First-principles data

- Y3RhIr2Ga2Sn (space group Amm2, #38): DFT-r2SCAN average Bader volume of Y 14.6 Å3, average Bader volume of Rh 21.9 Å3, average Bader volume of Ir 27.4 Å3, average Bader volume of Ga 17.3 Å3, average Bader volume of Sn 21.8 Å3